Compound & Space group & System & Method & Remark & Result \\
\hline
diamminedichloronickel(II) & C2/m, #12 & - & r2SCAN+U+rVV10 & - & hole effective mass at 3 degrees from the crystallographic c direction 3.1 m_e; hole effective mass m$_{h}$* at 3° from the (100) normal 4.8 m_e; effective mass of holes in the b direction 24 m_e \\
Pd$_{2}$AsTe & P$\bar{6}$m2, #187 & - & mBEEF & - & average volume per atom 19 A^3/atom \\
IrLu$_{2}$LiO$_{6}$ & P2$_{1}$/c, #14 & - & DFT (r2SCAN) & - & E$_{hull}$ 24 meV per atom; E$_{coh}$ 6.00 eV per atom; density 9.80 g cm⁻³; ΔE$_{f}$ with SOC -2.570 eV per atom; cohesive energy with SOC 5.91 eV per atom \\
V$_{3}$NbO$_{8}$ & Cm, #8 & - & r2SCAN+U & - & average partial charge on niobium by Bader partitioning 2.86 e; average partial charge on vanadium by Bader partitioning 2.13 e; average partial charge on oxygen by Bader partitioning -1.16 e \\
TlCrF4 & C2/c & - & r2SCAN+U & - & n-type DOS effective mass 3.3 m_e; effective density of states for electrons at room temperature 1.5e+20 per cm³; separation between the lowest conduction band and the next one of the same spin 0.77 eV; effective mass of a hole (m*$_{h}$) 4.8 m_e; hole density-of-states effective mass 8.5 m_e; effective density of states for holes at room temperature 6.2e+20 per cm³ \\
Al$_{3}$AgPt$_{4}$La$_{2}$ & P$\bar{4}$m2, #115 & - & DFT (r2SCAN) & - & calculated energy gap including spin-orbit interaction 0.00 eV \\
Hg2MgSTe2 & I-4m2 & +1% biaxial strain in the (110) plane & hybrid DFT (HSE06) & - & average volume per atom 32 A^3/atom \\
V3S & P42/nbc & (001) surface, ending in 2 V over VS and, on the other side, ending in VS over 2 V & DFT (r2SCAN) & - & average surface energy 2.26 J/m^2; average tensile surface stress (τ$_{11}$ + τ$_{22}$)/2 2.7 N/m \\
Ge$_{2}$Si$_{3}$As & R$\bar{3}$m, #166 & - & r2SCAN+D4 & - & enthalpy of formation 0.0 eV per atom \\
GaHg$_{2}$AgS$_{4}$ & I$\bar{4}$2m, #121 & p-type carriers & r2SCAN+SOC & The undoped crystal's own electrons and holes change the coefficient by 10 μV/K or more up to 10¹⁸ per cm³ at 600 K and up to 10¹⁹ at 900 K, and the second set's often at heavier doping and lower temperature too. Those values, of which some even have their sign reversed, hang on the gap, and on giving electrons and holes the same relaxation time. r2SCAN usually makes a gap too narrow. HSE06 gives these bands a gap of 1.20 eV & 900 K Seebeck coefficient when doped to 1e+18 carriers per cubic centimeter -194 μV K⁻¹; 900 K Seebeck coefficient when doped to 1e+19 carriers per cubic centimeter 255 μV K⁻¹; 900 K Seebeck coefficient when doped to 1e+20 carriers per cubic centimeter 371 μV K⁻¹; 900 K Seebeck coefficient when doped to 1e+21 carriers per cubic centimeter 190 μV K⁻¹ \\
ordered Cd$_{0.25}$Zn$_{0.75}$Te & I$\bar{4}$2m, #121 & - & Stillinger-Weber (force field) & - & compression modulus 51 GPa \\
LaAsS$_{3}$ & P2$_{1}$/m, #11 & - & DFT (r2SCAN) & - & ΔE(VB1–VB2) 0.09 eV \\
IrNi$_{3}$Ge$_{2}$ & Pmc2$_{1}$, #26 & - & DFT (r2SCAN) & metallic, and in good metals electrons carry most of the heat & B/G ratio 3.59; longitudinal sound velocity 5.02 km s⁻¹; v$_{t}$ 2.26 km s⁻¹; average sound velocity 2.55 km s⁻¹; Debye temperature θ$_{D}$ 328 K; κ$_{L}$,min 0.99 W m⁻¹ K⁻¹ \\
FeNiTe$_{3}$ & P$\bar{6}$c2, #188 & - & DFT (r2SCAN) & - & average partial charge on nickel by Bader partitioning 0.12 e; average partial charge on iron by Bader partitioning 0.51 e; average partial charge on tellurium by Bader partitioning -0.21 e \\
Rb2S2O3·H2O & C2/m & - & DFT (r2SCAN) & - & average partial charge on rubidium by Bader partitioning 0.89 e; average partial charge on hydrogen by Bader partitioning 0.57 e; average partial charge on sulfur by Bader partitioning 1.28 e; average partial charge on oxygen by Bader partitioning -1.37 e \\
NiCo$_{2}$B & I$\bar{4}$, #82 & - & HISS & - & density of states within about 0.4 eV of the Fermi energy 0.172 states/eV per atom; spin polarisation near the Fermi level 13.24 %; maximum spin magnetic moment on a single atom 2.139 μB \\
Cr3Mg4Al4 & Cm & on the lattice of Cr3Al4In4 & BEEF-vdW & - & net spin moment 0.9 μB per atom \\
YLaSe$_{3}$ & Pnma, #62 & T = 600 K & r2SCAN+rVV10 & - & phonon thermal conductivity (κ$_{ph}$) 1.2 W m⁻¹ K⁻¹; lattice contribution to thermal conductivity in the isotopically pure limit 1.2 W m⁻¹ K⁻¹; lattice contribution to the thermal conductivity with 100 nm grains 1.1 W m⁻¹ K⁻¹; lattice thermal diffusivity 0.79 mm²/s; volumetric specific heat at constant volume 1.57 MJ/(m³ K); heat-capacity-weighted mean anharmonic linewidth relative to frequency (%) 3.3 \\
CuPd$_{2}$Mg$_{3}$ & Cmmm, #65 & - & DFT (r2SCAN) & - & resistivity–mean free path product along the worst axis 10.5 ×10⁻¹⁶ Ω m² \\
RhNbTa$_{2}$ & Fm$\bar{3}$m, #225 & - & DFT (r2SCAN) & - & ratio of absorption cross-section to particle volume for a small sphere suspended in water at wavelengths of 400 to 700 nm 8.1 μm²/μm³; ratio of absorption cross-section to particle volume for a small sphere suspended in water at wavelengths of 700 to 1350 nm 2.8 μm²/μm³ \\
In$_{4}$Zr$_{2}$Sc$_{3}$ & C2/m, #12 & - & DFT (r2SCAN) & - & zirconium electric field gradient (V$_{zz}$) -4.15 ×10²¹ V/m²; electric field gradient asymmetry η at the zirconium nucleus 0.26; Zr NQCC (absolute value) 17.7 MHz; highest-frequency Zr NQR line 5.23 MHz \\
AlZnAgY & F$\bar{4}$3m, #216 & - & DFT (r2SCAN) & - & real dielectric function ε$_{1}$(633 nm) -3.1; ε$_{2}$ at 633 nm 37 \\
La3Ni2Zn2 & C2/m & - & DFT (r2SCAN) & - & density of states at the Fermi energy 0.94 per eV per atom \\
CuAuCs$_{2}$Se$_{2}$ & C2/m, #12 & - & DFT (PBEsol) & - & average volume per atom 37 A^3/atom \\